With PET-OMat-S (machine-learned potential), we obtain for V<sub>2</sub>FeRu [Pmma, no. 51] (superlattice with 2/2 periodicity) a formation energy from the elements of -0.18 eV per atom.

Calculations on Mg2Au3Bi [P4/mmm] with r2SCAN yield a formation energy from the elements of -0.36 eV per atom.

Calculations on BeGeN2 [Pna21] with r2SCAN yield a formation energy from the elements of -0.76 eV per atom.

Calculations on Mn<sub>8</sub>PoO<sub>16</sub> [P-1, no. 2] with r2SCAN+U yield a formation energy from the elements of -1.78 eV per atom.